r2SCAN shifted to the HSE06 gap predicts that CaScAsO [Pmma] has a calculated E_onset − E_g of 0.13 eV, a linear absorption coefficient (direct transitions, 589 nm) of 8.0 per μm and an ideal PCE at 0.5 μm absorber thickness (direct transitions only) of 12.1 %.

r2SCAN predicts that orthorhombic YAuOTe [Cmme] has a density of states effective mass for electrons of 1.2 m₀, a conduction-band effective DOS at room temperature of 3.2e+19 cm⁻³, a gap to the next-higher conduction band of 0.50 eV, an effective hole mass of 0.39 m₀, a hole density-of-states effective mass of 0.49 m₀ and a valence-band effective DOS at room temperature of 8.7e+18 cm⁻³.

r2SCAN predicts that CaBe(PO4)F [P21/c] has an E above hull of 0.0 meV atom⁻¹, a crystal binding energy relative to isolated atoms of 5.85 eV per atom and a volumetric mass density of 3.06 g/cm3. Experimentally, it has a density of 2.94 g/cm³ (herderite, X-ray).

HSE06+SOC predicts that electrons in trigonal Ba3Ge6O12N2 [P-3] has an absolute Seebeck coefficient S(T = 300 K) at doping level N = 1e+18 cm⁻³ of -378 μV/K, an absolute Seebeck coefficient S(T = 300 K) at doping level N = 1e+19 cm⁻³ of -190 μV/K and an absolute Seebeck coefficient S(T = 300 K) at doping level N = 1e+20 cm⁻³ of -57 μV/K.

r2SCAN gives AuAsO3 [C2/m] (at 600 K) a lattice contribution to the thermal conductivity of 7.7 W/mK, an isotopically pure lattice thermal conductivity of 7.7 W/mK, a phonon thermal conductivity for a grain size of 100 nm of 5.4 W/mK, a lattice thermal diffusivity α_L of 2.6 mm²/s, a ρc_v of 2.95 MJ/(m³ K) and an anharmonic linewidth/frequency (heat-capacity-weighted, %) of 2.6.

PET-MAD gives tetragonal HfTaN [P4/nmm] (temperature: 1600) a maximum minus minimum axial CTE (300–1600 K, uMLIP MD) of 5.8 ppm/K.

GLLB-SC gives monoclinic Pb3Be3S2Se4 [Cm] (remark: doubtful) an electron band mass of 1.11 m₀.

r2SCAN gives cubic MnNi6Ge [Fm-3m] a site magnetic moment (max.) of 3.55 Bohr magnetons, a net magnetization of 0.84 T, a magnitude of the spin polarisation P at the Fermi energy of 24 % and an energy change from FM to the most stable non-FM ordering of 31 meV per magnetic atom.

r2SCAN predicts that Sm3Rh4Sn13 [Pm-3n] has an ε′(633 nm) of 1.9 and an imaginary part of the relative permittivity at 633 nm of 29.

PBEsol gives tetragonal P3Cl14Br [I4/m] (-3% uniaxial strain along [110]) an electron band mass of 0.56 m₀.

r2SCAN gives double perovskite Sr2GdIrO6 a magnetic moment of 0.5 μB per atom.

r2SCAN gives Na2Zn2O3 [P21/c] a K/μ of 2.41, a longitudinal sound velocity v_L of 5.50 km s⁻¹, a speed of sound (transverse waves) of 2.84 km s⁻¹, a Debye sound velocity v_D of 3.18 km s⁻¹, a Debye temperature T_D of 406 K and a minimum phonon thermal conductivity of 1.1 W/mK.

HSE06+BSE gives rhombohedral COS [R3m] a binding energy E_bind of the lowest momentum-direct exciton of 4.187 eV and an E_X (lowest bright state) of 4.902 eV.

r2SCAN predicts that orthorhombic BaSr5In6 [Cmmm] has a spectral extent of optical hyperbolicity of 0.00 eV and a ⟨ε_2^inter⟩ (800–2500 nm) of 22.

r2SCAN predicts that ilmenite-type AgSbO3 has a dimensionless Fröhlich coupling strength for electrons of 1.20, an electron polaron binding energy E_p of 57 meV, an effective mass of the electron polaron of 0.32 m₀, a Fröhlich α (holes) of 3.70, a stabilisation energy of the hole polaron of 185 meV and an effective mass of the hole polaron of 6.7 m₀.

HSE06 gives interstitial H in Ca2Zr3O8 [C2/m] a charge-state transition level (+/-) referenced to the VBM of 4.40 eV and a charge-state transition level (+/-) under the CBM of 0.99 eV.

r2SCAN+rVV10 gives TlRhTe2 [P-3m1] a volume of 27 Å^3/atom.

r2SCAN+SOC predicts that MoFe2Ni [I-4m2] has a m_orb(Ni) for M ∥ c of -0.002 Bohr magnetons and a nickel orbital moment m_orb for S ∥ a of 0.008 Bohr magnetons.

r2SCAN predicts that orthorhombic Ba2PdGe [Amm2] has a first-neighbor distance r(Pd–Ge) of 2.54 angstrom, a first-neighbor distance r(Ba–Ge) of 3.27 angstrom and a first-neighbor distance r(Ba–Pd) of 3.28 angstrom.

r2SCAN+U predicts that MnTaO4 [P-1] has a calculated band gap of 1.4 eV.

PBEsol predicts that monoclinic NbV2Ga3 [C2/m] has a lowest optical-branch frequency at the BZ center (negative for an imaginary mode) of 145.0 1/cm.

PBE0 predicts that the complex formed by a B antisite on the N site and a H interstitial in h-BN [P63/mmc] has a binding energy (B_N⁰ + H_i⁺ ⇌ (B_N–H_i)⁺, > 0 is attractive) of 0.43 eV, a binding energy (B_N⁻ + H_i⁺ ⇌ (B_N–H_i)⁰, > 0 is attractive) of 2.89 eV and a binding energy (B_N⁰ + H_i⁻ ⇌ (B_N–H_i)⁻, > 0 is attractive) of 2.81 eV.

r2SCAN+rVV10 predicts that C17H19NO2 [Cc] has a per-atom electron population of the occupied C(2p) states of 2.8, a C 2p-band center vs. VBM (occupied states) of -4.87 eV, a per-atom electron population of the occupied H(1s) states of 0.7, a H 1s-band center vs. VBM (occupied states) of -5.61 eV, a per-atom electron population of the occupied O(2p) states of 4.6 and an O 2p-band center vs. VBM (occupied states) of -4.25 eV.

r2SCAN+rVV10 predicts that triclinic C11H24BrNO2 [P-1] has an avg. Bader charge (C) of 0.24 e, an avg. Bader charge (H) of 0.06 e, an avg. Bader charge (O) of -1.22 e, an avg. Bader charge (N) of -1.02 e and an avg. Bader charge (Br) of -0.73 e.